Computed values

According to r2SCAN meta-GGA, θ-tantalum nitride has a compliances at 0 K (S11 + S12) of 1.21 1/TPa, a compliances at 0 K (S13) of -0.21 1/TPa and a compliances at 0 K (S33) of 1.25 1/TPa. According to r2SCAN meta-GGA, Ti4GeSi7 [I2_12_12_1] has a compliances at 0 K (S11) of 3.25 1/TPa, a compliances at 0 K (S22) of 2.67 1/TPa, a compliances at 0 K (S33) of 3.37 1/TPa, a compliances at 0 K (S12) of -0.19 1/TPa, a compliances at 0 K (S13) of -0.14 1/TPa and a compliances at 0 K (S23) of -0.72 1/TPa. At the r2SCAN meta-GGA level, Mo2C [Pbcn] shows a compliances at 0 K (S11) of 3.20 1/TPa, a compliances at 0 K (S22) of 2.67 1/TPa, a compliances at 0 K (S33) of 2.67 1/TPa, a compliances at 0 K (S12) of -1.07 1/TPa, a compliances at 0 K (S13) of -1.11 1/TPa and a compliances at 0 K (S23) of -0.44 1/TPa. According to r2SCAN meta-GGA, η-AuSn4 [Ccce] has a compliances at 0 K (S11) of 15.9 1/TPa, a compliances at 0 K (S22) of 19.8 1/TPa, a compliances at 0 K (S33) of 14.3 1/TPa, a compliances at 0 K (S12) of -7.41 1/TPa, a compliances at 0 K (S13) of -3.22 1/TPa and a compliances at 0 K (S23) of -5.99 1/TPa. At the r2SCAN meta-GGA level, Ba3SiO5 (tribarium silicate) [I4/mcm] shows a compliances at 0 K (S11 + S12) of 9.65 1/TPa, a compliances at 0 K (S13) of -4.67 1/TPa and a compliances at 0 K (S33) of 11.8 1/TPa. According to r2SCAN+rVV10, Mg2TeSe [I-42d] has a compliances at 0 K (S11 + S12) of 24.7 1/TPa, a compliances at 0 K (S13) of -17.1 1/TPa and a compliances at 0 K (S33) of 41.8 1/TPa. According to r2SCAN meta-GGA, Fe2Si (diiron silicide) [P-3m1] has a compliances at 0 K (S11 + S12) of 1.92 1/TPa, a compliances at 0 K (S13) of -0.50 1/TPa and a compliances at 0 K (S33) of 2.58 1/TPa.